DFT results

Crystal & Symmetry & Method & Unit-cell volume (Z = 2) [Å³] & Volume per atom [Å³] \\
\hline
CoFeF4 & Cmmm & SevenNet-0 (machine-learned potential) & 150.5 & 12.54 \\